r2SCAN with HSE06 band edges run on Na2 O5 Te2 (C2/c, no. 15), O-site C, 8f position, fractional coordinates 0.15, 0.5, 0.25, synthesis conditions most favouring the defect (remark: further charges may be stable) finished: E_f(q = -2, E_F = E_VBM) = 10.58 eV
r2SCAN + spin-orbit coupling run on hafnium cobalt arsenide Hf₂CoAs₂ (P6₃/mmc, no. 194) finished: μ_orb of Co (spins ∥ c) = 0.026 μB, m_L(Co) with spins along the a direction = 0.074 μB
r2SCAN+rVV10 run on HfTe2 (P63mc) finished: imaginary part of the dielectric constant due to interband transitions at 0.5 eV = 0.02, imaginary part of the dielectric constant due to interband transitions at 0.75 eV = 0.15, imaginary part of the dielectric constant due to interband transitions at 1 eV = 6.7, imaginary part of the dielectric constant due to interband transitions at 1.25 eV = 12, imaginary part of the dielectric constant due to interband transitions at 1.5 eV = 28, imaginary part of the dielectric constant due to interband transitions at 2 eV = 11
r2SCAN run on CaPdIn2 (Cmcm) finished: real part of the relative permittivity at 633 nm = -3.3, imaginary part of the dielectric function at 633 nm = 15
r2SCAN run on calcium lanthanum gallium silicide CaLaGaSi (Amm2, no. 38), neutral He interstitial defect, 28-atom simulation cell finished: DOS within ~0.4 eV of E_F = 0.437 states/eV per atom
r2SCAN run on intermetallic Y₃CuAl₅ (P-62m, no. 189) finished: G = 58.3 GPa, Young modulus = 142 GPa, ν = 0.22, density = 4.23 g/cm^3, K = 82.9 GPa, elastic anisotropy index Aᵁ = 0.60
r2SCAN run on lithium beryllium phosphide LiBeP (P4/nmm, no. 129) finished: Raman shift of the strongest line = 449 cm-1, area percentage of the strongest Raman peak = 34, Raman scattering efficiency of the most intense mode = 230 ×10⁻⁹ per cm per sr, summed Raman efficiency ΣS_i (all peaks) = 650 ×10⁻⁹ per cm per sr, average electronic permittivity ε_el = 7.49
r2SCAN run on yttrium niobium aluminum carbide Y₂Nb₄Al₃C₃ (C2/c, no. 15) finished: minimum Nb–C interatomic distance = 2.16 Å, minimum Y–C interatomic distance = 2.50 Å, Al–Al nearest-neighbor distance = 2.81 Å
r2SCAN+rVV10 run on Br1 C1 Pu1 (C2/m, no. 12) finished: 6d-projected local density of states at the Fermi level per eV per plutonium atom = 0.036, 5f-projected local density of states at the Fermi level per eV per plutonium atom = 0.37, 2p-projected local density of states at the Fermi level per eV per carbon atom = 0.027, 4p-projected local density of states at the Fermi level per eV per bromine atom = 0.011
r2SCAN run on intermetallic MgAu₂Zn₂Ga₂ (C2/m, no. 12) finished: main component V_zz of the EFG tensor at Mg = -0.04 ×10²¹ V/m², magnitude of the Mg quadrupole coupling constant = 0.213 MHz, highest Mg NQR frequency = 0.063 MHz, main component V_zz of the EFG tensor at Zn = -1.74 ×10²¹ V/m², electric field gradient asymmetry η at the zinc nucleus = 0.03
r2SCAN run on francium thallium fluoride Fr₅TlF₆ (C2/m, no. 12) finished: ΔH_f = -2.60 eV per atom
r2SCAN run on La2Pt4Sn3As (P-4m2) finished: ΔH_f = -0.95 eV per atom
HSE06 run on Br4 F2 Rb2 Ta1 (C2/m, no. 12) finished: calculated VBM–CBM gap = 2.55 eV
r2SCAN run on As1 O8 Rb1 V2 (P-3, no. 147) finished: E(VB) − E(VB−1) = 0.00 eV
r2SCAN run on intermetallic VMoRh (P4/nmm, no. 129) finished: Drude plasma frequency = 4.63 eV, Fermi-surface rms average of v_F = 4.70 ×10⁵ m/s, bulk resistivity × electron mean free path = 11.5 ×10⁻¹⁶ Ω m², minimum plasma energy ħω_p = 3.11 eV, highest plasma frequency ω_p in any direction = 5.23 eV, ρλ product along the best axis = 8.87 ×10⁻¹⁶ Ω m²
r2SCAN run on ordered PdIn₀.₅Al₀.₅ (P4/mmm, no. 123) finished: real part of the relative permittivity at 633 nm = -2.0, imaginary part of the dielectric function at 633 nm = 7.8